r2SCAN+rVV10 predicts that orthorhombic Hf₂VMoN₂ in Amm2, #38 has a cell volume (12 atoms) of 158.7 Å³.
r²SCAN gives monoclinic Pd₅Si₂F₂ in P2₁, #4 a cell volume V of 1173 Å³ and a number of formula units Z of 8.